monoclinic La3RuSn intermetallic (P21/m) was studied in DFT (PBEsol), where its unit cell volume equals 282.4 Å³ and its number of formula units Z equals 2.